{"formula": "Sr3CaHf4O12", "sg": "Pm", "case": "Nb on Hf's site, site 2c at 0.49 0.25 0.97", "xc": "HSE06", "(+/0) charge transition level above the VBM [eV]": 4.26, "(+/0) charge transition level below the CBM [eV]": 1.64, "(0/-) charge transition level above the VBM [eV]": 4.81, "(0/-) charge transition level below the CBM [eV]": 1.10, "(-/2-) charge transition level above the VBM [eV]": 5.52, "(-/2-) charge transition level below the CBM [eV]": 0.39}
{"formula": "Ca3Al2O6 (tricalcium aluminate)", "sg": "I4/mmm, #139", "case": "H in an interstitial position (H_i)", "xc": "r2SCAN with HSE06 band edges", "(+/-) charge transition level above the VBM [eV]": 1.65, "(+/-) charge transition level below the CBM [eV]": 2.56}
{"formula": "CaHfTi2O7", "sg": "P-1", "case": "Co on Hf's site, site 2i at 0.5 0.76 0.97", "xc": "r2SCAN with HSE06 band edges", "remark": "further charges may be stable", "(-/2-) charge transition level above the VBM [eV]": 2.18, "(-/2-) charge transition level below the CBM [eV]": 2.46}
{"formula": "In4AsP3", "sg": "P-43m", "case": "interstitial H", "xc": "HSE06", "(+/0) charge transition level above the VBM [eV]": 1.14, "(+/0) charge transition level below the CBM [eV]": 0.00}
{"formula": "diamond (carbon)", "case": "S–N complex (SC–NC)", "xc": "HSE06", "(2+/+) charge transition level above the VBM [eV]": 0.60, "(2+/+) charge transition level below the CBM [eV]": 4.71}
{"formula": "monoclinic HfO2", "sg": "P21/c", "case": "Sc on Hf's site next to Si on Hf's site", "xc": "PBE0", "remark": "some electrons of Sc_Hf–Si_Hf(-3) may be the host's own", "(2-/3-) charge transition level above the VBM [eV]": 5.70}
{"formula": "příbramite (CuSbSe2)", "sg": "Pnma", "case": "interstitial Se", "xc": "HSE06", "(+/0) charge transition level above the VBM [eV]": 0.22, "(+/0) charge transition level below the CBM [eV]": 0.99, "(0/2-) charge transition level above the VBM [eV]": 1.03, "(0/2-) charge transition level below the CBM [eV]": 0.18}
{"formula": "perovskite BaZrS3", "sg": "Pnma", "case": "interstitial H", "xc": "HSE06", "(+/0) charge transition level above the VBM [eV]": 1.81, "(+/0) charge transition level below the CBM [eV]": 0.00}
{"formula": "H10Mg3Rb4", "sg": "Cmce, #64", "case": "Al on the Mg site (AlMg), site 4a at 0 0 0", "xc": "DD-RSH-CAM", "remark": "further charges may be stable", "(+/0) charge transition level above the VBM [eV]": 5.51, "(+/0) charge transition level below the CBM [eV]": 0.56, "(0/-) charge transition level above the VBM [eV]": 5.55, "(0/-) charge transition level below the CBM [eV]": 0.51}
{"formula": "BeHgTe2", "sg": "I-42d, #122", "case": "La on the Hg site (LaHg)", "xc": "r2SCAN+rVV10 with HSE06 band edges", "remark": "further charges may be stable", "(+/-) charge transition level above the VBM [eV]": 1.27, "(+/-) charge transition level below the CBM [eV]": 0.63}
{"formula": "CdZnSe2", "sg": "Cm", "case": "Li on Zn's site, site 2a at 0.75 0 0.24", "xc": "DD-RSH-CAM", "remark": "further charges may be stable", "(+/-) charge transition level above the VBM [eV]": 0.25, "(+/-) charge transition level below the CBM [eV]": 2.15}
{"formula": "S5SeSr6", "sg": "C2/m, #12", "case": "F on the Se site (FSe)", "xc": "HSE06", "(+/0) charge transition level above the VBM [eV]": 3.30, "(+/0) charge transition level below the CBM [eV]": 0.05}